First-principles data

## PuRb2O4 in I4/mmm
DFT-r2SCAN results
Pu–O nearest-neighbor distance: 1.88 Å
Rb–O nearest-neighbor distance: 2.93 Å